Computed values

Calculations on cubic ruthenium tetroxide with G₀W₀@r²SCAN, before the exciton yield a computed band gap by G0W0, before the exciton of 4.86 eV.